PBEsol+DMFT at 600 K with a fixed double counting run on KTi₂OTe₂ (#123), double counting: fixed, kelvin: 600 finished: relative DMFT spectral weight of the magnetic ions at the poorer gap edge (taken as 0 for no gap or a gap set by a wide band) = 0.0 %
PBEsol+DMFT at 600 K with a fixed double counting run on YFe4Co4Ni4 (I4/mmm), double counting: fixed, kelvin: 600 finished: relative DMFT spectral weight of the magnetic ions at the poorer gap edge (taken as 0 for no gap or a gap set by a wide band) = 0.0 %
PBEsol+DMFT at 600 K with a fixed double counting run on ThFe₈Al₄ (#139), double counting: fixed, kelvin: 600 finished: relative DMFT spectral weight of the magnetic ions at the poorer gap edge (taken as 0 for no gap or a gap set by a wide band) = 0.0 %
PBEsol+DMFT at 600 K with a fixed double counting run on FeRh2Zn (Fm-3m), double counting: fixed, kelvin: 600 finished: relative DMFT spectral weight of the magnetic ions at the poorer gap edge (taken as 0 for no gap or a gap set by a wide band) = 0.0 %
PBEsol+DMFT at 600 K with a fixed double counting run on CoSe (P-3m1), double counting: fixed, kelvin: 600 finished: relative DMFT spectral weight of the magnetic ions at the poorer gap edge (taken as 0 for no gap or a gap set by a wide band) = 0.0 %
PBEsol+DMFT at 600 K with a fixed double counting run on Fe₂Ir (#164), double counting: fixed, kelvin: 600 finished: relative DMFT spectral weight of the magnetic ions at the poorer gap edge (taken as 0 for no gap or a gap set by a wide band) = 0.0 %
PBEsol+DMFT at 600 K with a fixed double counting run on Fe₉S₈ (#225), double counting: fixed, kelvin: 600 finished: relative DMFT spectral weight of the magnetic ions at the poorer gap edge (taken as 0 for no gap or a gap set by a wide band) = 0.0 %
PBEsol+DMFT at 600 K run on Fe₃(H₂PO₄)(PO₄)(OH)₅·H₂O (#8), double counting: following, kelvin: 600 finished: relative DMFT spectral weight of the magnetic ions at the poorer gap edge (taken as 0 for no gap or a gap set by a wide band) = 46 %
PBEsol+DMFT at 600 K run on MnHAsO₃ (#4), double counting: following, kelvin: 600 finished: relative DMFT spectral weight of the magnetic ions at the poorer gap edge (taken as 0 for no gap or a gap set by a wide band) = 6 %, average long-lived magnetic moment of the Mn atoms from DMFT = 4.8 Bohr magnetons
PBEsol+DMFT at 600 K run on Ni₂MnF₆ (#136), double counting: following, kelvin: 600 finished: relative DMFT spectral weight of the magnetic ions at the poorer gap edge (taken as 0 for no gap or a gap set by a wide band) = 0.0 %
PBEsol+DMFT at 600 K run on BaMn₂O₃ (#71) finished: relative DMFT spectral weight of the magnetic ions at the poorer gap edge (taken as 0 for no gap or a gap set by a wide band) = 0.0 %
PBEsol+DMFT at 600 K with a fixed double counting run on LaFe₂As₂ (#139), double counting: fixed, kelvin: 600 finished: relative DMFT spectral weight of the magnetic ions at the poorer gap edge (taken as 0 for no gap or a gap set by a wide band) = 0.0 %
PBEsol+DMFT at 600 K with a fixed double counting run on Co2NbSn (Fm-3m) finished: relative DMFT spectral weight of the magnetic ions at the poorer gap edge (taken as 0 for no gap or a gap set by a wide band) = 0.0 %, average long-lived magnetic moment of the Co atoms from DMFT = 0.6 Bohr magnetons
PBEsol+DMFT at 600 K run on MnTcBr6 (P312), double counting: following, kelvin: 600 finished: relative DMFT spectral weight of the magnetic ions at the poorer gap edge (taken as 0 for no gap or a gap set by a wide band) = 48 %
PBEsol+DMFT at 600 K with a fixed double counting run on Lu₁₀Mn₁₂AlC₁₈ (#217), double counting: fixed, kelvin: 600 finished: relative DMFT spectral weight of the magnetic ions at the poorer gap edge (taken as 0 for no gap or a gap set by a wide band) = 0.0 %, average long-lived magnetic moment of the Mn atoms from DMFT = 0.4 Bohr magnetons
PBEsol+DMFT at 600 K run on monoclinic titanium monoxide finished: relative DMFT spectral weight of the magnetic ions at the poorer gap edge (taken as 0 for no gap or a gap set by a wide band) = 0.0 %
PBEsol+DMFT at 600 K with a fixed double counting run on YFeNiGeSi (#44), double counting: fixed, kelvin: 600 finished: relative DMFT spectral weight of the magnetic ions at the poorer gap edge (taken as 0 for no gap or a gap set by a wide band) = 0.0 %
PBEsol+DMFT at 600 K with a fixed double counting run on LuCo4Cd (F-43m), double counting: fixed, kelvin: 600 finished: relative DMFT spectral weight of the magnetic ions at the poorer gap edge (taken as 0 for no gap or a gap set by a wide band) = 0.0 %
PBEsol+DMFT at 600 K with a fixed double counting run on ZrTi₂Cr₃Ge₃ (#38), double counting: fixed, kelvin: 600 finished: relative DMFT spectral weight of the magnetic ions at the poorer gap edge (taken as 0 for no gap or a gap set by a wide band) = 0.0 %
PBEsol+DMFT at 600 K with a fixed double counting run on Hg₃FeSe₄ (#160), double counting: fixed, kelvin: 600 finished: relative DMFT spectral weight of the magnetic ions at the poorer gap edge (taken as 0 for no gap or a gap set by a wide band) = 0.0 %
PBEsol+DMFT at 600 K with a fixed double counting run on tetragonal dimanganese boride (#140), double counting: fixed, kelvin: 600 finished: relative DMFT spectral weight of the magnetic ions at the poorer gap edge (taken as 0 for no gap or a gap set by a wide band) = 0.0 %, average long-lived magnetic moment of the Mn atoms from DMFT = 0.6 Bohr magnetons
PBEsol+DMFT at 600 K run on Ba₂La₂Co₄O₁₁ (#65), double counting: following, kelvin: 600 finished: relative DMFT spectral weight of the magnetic ions at the poorer gap edge (taken as 0 for no gap or a gap set by a wide band) = 0.0 %
PBEsol+DMFT at 600 K run on Ca₂AlCrO₅ (#46) finished: relative DMFT spectral weight of the magnetic ions at the poorer gap edge (taken as 0 for no gap or a gap set by a wide band) = 76 %, average long-lived magnetic moment of the Cr atoms from DMFT = 2.9 Bohr magnetons
PBEsol+DMFT at 600 K run on Ba₃Mo₂O₅N₂ (#139), double counting: following, kelvin: 600 finished: relative DMFT spectral weight of the magnetic ions at the poorer gap edge (taken as 0 for no gap or a gap set by a wide band) = 0.0 %
PBEsol+DMFT at 600 K run on MgTi2O4 (Fd-3m), double counting: following, kelvin: 600 finished: relative DMFT spectral weight of the magnetic ions at the poorer gap edge (taken as 0 for no gap or a gap set by a wide band) = 0.0 %
PBEsol+DMFT at 600 K run on NaMnF4 (C2/m), double counting: following, kelvin: 600 finished: relative DMFT spectral weight of the magnetic ions at the poorer gap edge (taken as 0 for no gap or a gap set by a wide band) = 78 %
PBEsol+DMFT at 600 K run on Ca₂CrSbO₆ (#163), double counting: following, kelvin: 600 finished: relative DMFT spectral weight of the magnetic ions at the poorer gap edge (taken as 0 for no gap or a gap set by a wide band) = 60 %, average long-lived magnetic moment of the Cr atoms from DMFT = 2.9 Bohr magnetons
PBEsol+DMFT at 600 K with U = 7 eV run on Ba2VO4 (I4/mmm), u: 7.0, double counting: following, kelvin: 600 finished: relative DMFT spectral weight of the magnetic ions at the poorer gap edge (taken as 0 for no gap or a gap set by a wide band) = 81 %
PBEsol+DMFT at 600 K with a fixed double counting run on MnFeC (#10), double counting: fixed, kelvin: 600 finished: relative DMFT spectral weight of the magnetic ions at the poorer gap edge (taken as 0 for no gap or a gap set by a wide band) = 0.0 %
PBEsol+DMFT at 600 K with a fixed double counting run on CoNiSi (#194), double counting: fixed, kelvin: 600 finished: relative DMFT spectral weight of the magnetic ions at the poorer gap edge (taken as 0 for no gap or a gap set by a wide band) = 0.0 %
PBEsol+DMFT at 1200 K with a fixed double counting run on Co₃Pt (#194), double counting: fixed, kelvin: 1200 finished: relative DMFT spectral weight of the magnetic ions at the poorer gap edge (taken as 0 for no gap or a gap set by a wide band) = 0.0 %
PBEsol+DMFT at 600 K run on perovskite CdVO₃, double counting: following, kelvin: 600 finished: relative DMFT spectral weight of the magnetic ions at the poorer gap edge (taken as 0 for no gap or a gap set by a wide band) = 0.0 %